Calculated properties

## Ag4MoO5 (I-4, #82)
r2SCAN results
magnetic moment: 0.00 μB/formula unit